* Pb0.889Mg0.111Se (Fm-3m, cubic), configurationally random alloy: DFT-HSE06 calculated E_g bowing factor 1.55 eV